First-principles data

FeSi-type ruthenium monosilicide was studied in the RPA on the bulk modulus (on r2SCAN's orbitals), where its bulk modulus in the random-phase approximation equals 216 GPa.